First-principles data

With r²SCAN-L, we obtain for Nb₂Os (P3̄m1) a unit cell volume of 99.66 Å³ and a number of atoms in the cell of 6. Calculations on AgSn (P3m1) with DFT-r2SCAN yield a unit cell volume (4 atoms) of 88.66 Å³ and a volume per atom of 22.17 Å³. Calculations on Y₃Ru₂Zn₄ (C2/m) with DFT-PBEsol yield a unit cell volume (18 atoms) of 335.2 Å³. Calculations on La₄PS₇ (P4̄m2) with DFT-PBEsol yield a unit cell volume of 260.4 Å³, a number of formula units Z of 1 and a volume per atom of 21.70 Å³. Calculations on Mn₂WO₇ (P2₁/c) with r²SCAN+U+rVV10 yield a unit cell volume of 416.4 Å³, a number of atoms in the cell of 40 and a volume per atom of 10.41 Å³. Calculations on TaW₂Mo₂ (C2/m) with EAM (force field) yield a unit cell volume of 161.7 Å³ and a number of formula units Z of 2. Calculations on Ca3ZnO4 (P-6m2) with MACE-MPA-0 (machine-learned potential) yield a unit cell volume of 124.8 Å³ and a number of formula units Z of 1. With GFN1-xTB (tight binding), we obtain for PbSi₃C₂Ge₂ (P3m1) a unit cell volume (8 atoms) of 138.7 Å³. Calculations on Ti₂IrCo₂Al (Amm2) with DFT-PBEsol yield a unit cell volume (12 atoms) of 157.4 Å³ and a volume per atom of 13.12 Å³. With PET-MAD-S 1.6 (machine-learned potential), we obtain for CaGeSe₂ (R3̄m) a unit cell volume (hexagonal axes, Z = 3) of 296.8 Å³. Calculations on HfTi₂Si₃C₆ (Cm) with PET-MAD-S 1.6+D3(BJ) (machine-learned potential) yield a unit cell volume (Z = 2) of 288.0 Å³. With DFT-r2SCAN, we obtain for La₂O₂(O₂) (C2/m) a unit cell volume (Z = 2) of 186.1 Å³. With revPBE, we obtain for gallium tribromide (P2₁/c) (remark: it relaxed far from the starting structure) a unit cell volume of 1100 Å³ and a number of formula units Z of 4. With r²SCAN0, we obtain for NaLiCl2 (P4/nmm) a unit cell volume of 175.0 Å³, a number of formula units Z of 2 and a volume per atom of 21.88 Å³. With DFT-r2SCAN, we obtain for Nb₃₁VGe₁₅B (Cm) a unit cell volume (Z = 2) of 1619 Å³ and a volume per atom of 16.86 Å³. Calculations on BaCaBiF (P4/nmm) with r²SCAN+D3(BJ) yield a unit cell volume of 240.1 Å³ and a number of formula units Z of 2. Calculations on Bi₂GaS₄Cl (C2/m) with r²SCAN+rVV10 yield a unit cell volume of 361.0 Å³, a number of atoms in the cell of 16 and a volume per atom of 22.56 Å³. Calculations on W₃Mo (Fm3̄m) with DFT-r2SCAN yield a unit cell volume (16 atoms) of 253.1 Å³. With HSE12s, we obtain for NbMo2Si6 (C222) a unit cell volume (Z = 2) of 242.7 Å³. With mBEEF, we obtain for Hf2GaC (R-3m) a unit cell volume (hexagonal axes, Z = 3) of 189.1 Å³. Calculations on Ti7MnGe4 (C2/m) with DFT-r2SCAN yield a unit cell volume (24 atoms) of 371.8 Å³ and a volume per atom of 15.49 Å³. With WC, we obtain for RbLiAg₂Te₂ (P3̄m1) a unit cell volume of 162.1 Å³ and a number of formula units Z of 1. With DFT-PBEsol, we obtain for Mn₂Se₃ (R3̄c) a unit cell volume (hexagonal axes) of 528.3 Å³ and a number of atoms in the cell of 30. With DFT-r2SCAN, we obtain for RbKTc₂Cl₆ (Fm3̄m) a unit cell volume (40 atoms) of 1176 Å³. Calculations on MgNiPt2 (I4/mmm) with DFT-r2SCAN yield a unit cell volume (8 atoms) of 113.9 Å³. Calculations on Cu₂In (P4/nmm) with DFT-HSE06 yield a unit cell volume of 96.06 Å³ and a number of atoms in the cell of 6. With MACE-MPA-0 (machine-learned potential), we obtain for B₂NAs (P4̄m2) (remark: doubtful: it relaxed to a cell whose proportions differ from the given one's by over 8%) a unit cell volume (4 atoms) of 38.98 Å³. Calculations on BaV₂O₅(SeO₃) (Pnma) with vdW-DF2 yield a unit cell volume of 729.6 Å³ and a number of atoms in the cell of 48. With PET-OMat-S (machine-learned potential), we obtain for La₄PdPtAl₂ (Pmm2) a unit cell volume (Z = 1) of 218.1 Å³. With r²SCAN+D3(BJ), we obtain for CuScCl4 (I-4) a unit cell volume of 302.0 Å³ and a number of atoms in the cell of 12. Calculations on WSO6 (P4/mmm) with MACE-MPA-0 (machine-learned potential) yield a unit cell volume (8 atoms) of 94.02 Å³. With DFT-HSE06, we obtain for La₂Ni₃MnGa₄ (P4̄m2) a unit cell volume of 183.6 Å³ and a number of atoms in the cell of 10.